Simulation summary

compound & space group & functional & result \\
\hline
orthorhombic Ba$_{2}$ZnHfS$_{5}$ & Cmc2$_{1}$ & HSE06 & theoretical lowest direct bandgap 2.03 eV; theoretical band gap with SOC 1.90 eV; theoretical minimum vertical band gap in the presence of SOC 2.01 eV \\
orthorhombic Ag$_{4}$Cl$_{3}$F & Pmmn & r2SCAN & theoretical lowest direct bandgap 1.98 eV \\
tetragonal Tl$_{2}$InPaF$_{8}$ & I$\bar{4}$m2 & r2SCAN & theoretical lowest direct bandgap 2.65 eV; theoretical band gap with SOC 2.33 eV \\
monoclinic Cs$_{2}$SnBr$_{4}$Cl$_{2}$ & C2/m & HSE06 & theoretical lowest direct bandgap 2.78 eV; theoretical band gap with SOC 2.74 eV; theoretical minimum vertical band gap in the presence of SOC 2.74 eV \\